Calculated properties

Within HSE06, V3Mo3Si2 in R32, No. 155 is found to have a unit cell volume (hexagonal axes) of 322.1 Å³, a number of atoms in the cell of 24 and a volume per atom of 13.42 Å³.

Within r2SCAN, MnGeTe3 in C2/m, No. 12 is found to have a unit cell volume (Z = 4) of 605.6 Å³.

Fe7Co2 in P-3m1 was studied in PBEsol, where its unit cell volume (9 atoms) equals 99.11 Å³.

Zr2N2ICl in Pmm2 was studied in r2SCAN+rVV10, where its unit cell volume (6 atoms) equals 131.9 Å³.